Computed values

| formula | space group | functional | remark | result |
|---|---|---|---|---|
| LuAt3 | Cmcm | r2SCAN+D3(BJ) | - | cell volume (Z = 4) 674.7 Å³ |
| Al3AgAu2Ca3 | P-62m | DFT (PBEsol) | - | cell volume 189.3 Å³; number of atoms in the cell 9 |
| Re2AgO2F6 | C2/m | DFT (r2SCAN) | - | cell volume (22 atoms) 314.4 Å³ |
| AlInSe3 | R3m | rev-vdW-DF2 | - | cell volume (hexagonal axes, Z = 3) 387.1 Å³ |
| NaNCO | R-3 | DFT-LDA | - | cell volume (hexagonal axes, Z = 18) 1172 Å³ |
| NiPtSb4 | P2/m | DFT (PBEsol) | - | cell volume 132.4 Å³; number of formula units Z 1 |
| CdSnSe2 | Cmc21 | DFT (r2SCAN) | - | cell volume 484.0 Å³; number of formula units Z 4 |
| SnTi4Te8 | F-43m | DFT (r2SCAN) | doubtful | cell volume (Z = 4) 1524 Å³; volume per atom 29.30 Å³ |
| NaSnTe | P-3m1 | vdW-DF3-opt2 | - | cell volume (6 atoms) 224.9 Å³ |
| BaRh2SiS6 | P1 | DFT (r2SCAN) | - | cell volume 431.6 Å³; number of atoms in the cell 20 |
| AlSc2Rb3Sb3H3 | R3 | DFT (r2SCAN) | - | cell volume (hexagonal axes) 1076 Å³; number of formula units Z 3; volume per atom 29.90 Å³ |
| LaPd2Ga | R-3m | DFT (PBEsol) | - | cell volume (hexagonal axes, 12 atoms) 240.8 Å³ |
| TlTc2Zr3 | P4/mmm | DFT (r2SCAN) | - | cell volume (Z = 1) 116.5 Å³ |
| Ga3Pt2La | Cmcm | DFT (r2SCAN) | - | cell volume (24 atoms) 450.2 Å³; volume per atom 18.76 Å³ |
| MnPdNiGe | F-43m | DFT (PBEsol) | - | cell volume 210.4 Å³; number of formula units Z 4 |
| TiLi3 | Pm-3m | DFT (r2SCAN) | - | cell volume 72.25 Å³; number of formula units Z 1 |